When C22H18Cl2N2Pd (space group P-1) is calculated with r2SCAN+rVV10, the field gradient Vzz (N) is -4.20 ×10²¹ V/m², the field gradient's asymmetry (N) is 0.08, the quadrupole coupling size (N) is 2.08 MHz, the highest NQR line (N) is 1.60 MHz, the field gradient Vzz (Cl) is 18.7 ×10²¹ V/m² and the field gradient's asymmetry (Cl) is 0.12.
When C8H12O2 (space group P-1) is calculated with r2SCAN+rVV10, the distance to the next valence band is 0.10 eV.
We ran DFT (r2SCAN) on Mg3MnAu12 (space group P4/mmm) and found that its calculated band gap with spin-orbit coupling is 0.00 eV.
When TaSi (space group Cmcm) is calculated with DFT (LDA), the lowest optical phonon at the zone centre (negative if imaginary) is 139.1 cm⁻¹.
We ran DFT (r2SCAN) on CuAu-type In0.5Ga0.5P and found that its rms displacement along one axis at 298 K (In) is 0.093 Å, its rms displacement along one axis at 298 K (Ga) is 0.090 Å and its rms displacement along one axis at 298 K (P) is 0.086 Å.
We ran r2SCAN+U on CsCr2ThO8 (space group P-1) and found that its energy above hull is 82 meV/atom, its density is 3.96 g/cm³ and its formation energy with spin-orbit coupling is -2.424 eV/atom.
We ran r2SCAN+rVV10 on hcp erbium (10-10) on a rhombohedral Bi4Te3 (01-15) substrate and found that its shortest distance across is 2.88 Å and its interface dipole is -0.883 eV.
We ran r2SCAN+rVV10 with HSE06 band edges on Ibam SiS2(110) on R-3m CuCrO2(11-20) and found that its valence offset (film less substrate) is -1.91 eV and its conduction offset (film less substrate) is -1.29 eV.
When KCa2InBr6 (space group R3) is calculated with r2SCAN+SOC, the hole mass (harmonic mean over directions) is 3.517 m_e.
When Ce3PuO8 (space group Cmmm) is calculated with hybrid DFT (HSE06), the calculated least direct gap is 2.71 eV.
We ran r2SCAN+U on Mg14NiCoO16 (space group Pmmm) and found that its energy above hull is 0.0 meV/atom and its density is 3.98 g/cm³.
We ran DFT (r2SCAN) on Y2FeC2 (space group C2/m) (alternating spin-up and spin-down (100) planes) (remark: doubtful: it includes the strain energy of another functional's geometry) and found that its energy relative to the ferromagnetic start is -108.8 meV per Fe atom.
We ran DFT (r2SCAN) on TaNb2W (space group P4/mmm) and found that its volume is 17.4 Å³ per atom.
We ran DFT (r2SCAN) on Hf2FePtBi2 (space group I-42d) and found that its mean Bader basin volume (Hf) is 15.7 Å³, its mean Bader basin volume (Fe) is 16.7 Å³, its mean Bader basin volume (Pt) is 25.4 Å³ and its mean Bader basin volume (Bi) is 26.5 Å³.
When NbVMo2B4 (space group Amm2) is calculated with DFT (r2SCAN), the elastic constant (C11) is 581 GPa, the elastic constant (C12) is 176 GPa, the elastic constant (C13) is 161 GPa, the elastic constant (C22) is 523 GPa, the elastic constant (C23) is 181 GPa and the elastic constant (C33) is 564 GPa.
When the (001) Ti8Al surface (space group I4/mmm) (5.9 Å slab) is calculated with hybrid DFT (HSE06), the work function is 3.80 eV.